monoclinic YGe₂ in Cm by DFT (r2SCAN) → unit-cell volume (Z = 4) 261.1 Å³, volume per atom 21.76 Å³
trigonal GaAl₂P₃ in P3m1 by DFT (r2SCAN) → unit-cell volume 122.4 Å³, number of formula units Z 1
orthorhombic cobaltous chromate in Cmcm by r2SCAN+U → unit-cell volume 285.4 Å³, number of formula units Z 4
Ti2Mo3 in C2/m by DFT (r2SCAN) → unit-cell volume (10 atoms) 158.6 Å³